First-principles data

formula & theory & Sommerfeld coefficient [mJ/(mol K²)] \\
\hline
cubic CuSe2 & PBEsol with the coupling to phonons & 7.33 \\